Ca3Ga4O9 (space group No. 35) / r²SCAN / cell volume: 1278 Å³ / number of formula units Z: 6 / volume per atom: 13.31 Å³
WSiC2 (space group No. 6) / LDA / volume of the unit cell (Z = 5): 226.1 Å³
ZrGe3O8 (space group Cmmm) / GGA-PBEsol / unit cell volume (24 atoms): 246.6 Å³ / volume per atom: 10.27 Å³
BaSrZrTiO6 (space group No. 25) / MACE-MPA-0 (machine-learned potential) / unit cell volume: 141.1 Å³ / number of atoms in the cell: 10